DFT results

rhombohedral In2Ga3As3Bi2 [R3m, no. 160]; DFT (PBEsol); lowest optical-branch frequency at the BZ center (negative for an imaginary mode) 20.26 cm⁻¹
D022 Al3V, ε_[100] = +0.8%, uniaxial; hybrid DFT (HSE06); lowest optical-branch frequency at the BZ center (negative for an imaginary mode) 226.5 cm⁻¹
rhombohedral Zr2BiNaO6 [R3, no. 146]; DFT (r2SCAN); lowest optical-branch frequency at the BZ center (negative for an imaginary mode) 107.1 cm⁻¹
tetragonal Zr2SiAsTe2 [P-4m2, no. 115], (001) plane strained biaxially by +1.5%; r²SCAN+D3(BJ); lowest optical-branch frequency at the BZ center (negative for an imaginary mode) 68.17 cm⁻¹
monoclinic InTl3K2Cl6 [C2, no. 5], using the K2Tl3InBr6 cell parameters; DFT (r2SCAN); lowest optical-branch frequency at the BZ center (negative for an imaginary mode) -47.06 cm⁻¹; mean clamped-ion dielectric constant 3.154; mean long-wavelength refractive index 1.776
SnGe8Si3 [Pmm2]; PET-MAD-S 1.6 (machine-learned potential); lowest optical-branch frequency at the BZ center (negative for an imaginary mode) 48.73 cm⁻¹
rhombohedral Hg4Se3Te [R3m, no. 160]; DFT (r2SCAN); lowest optical-branch frequency at the BZ center (negative for an imaginary mode) 15.94 cm⁻¹
tetragonal HgCd4SeTe4 [I-4m2, no. 119]; hybrid DFT (HSE06); lowest optical-branch frequency at the BZ center (negative for an imaginary mode) 24.70 cm⁻¹
YPb2SbO6 [C2/m]; DFT (r2SCAN); lowest optical-branch frequency at the BZ center (negative for an imaginary mode) -40.22 cm⁻¹; mean clamped-ion dielectric constant 5.288; mean long-wavelength refractive index 2.300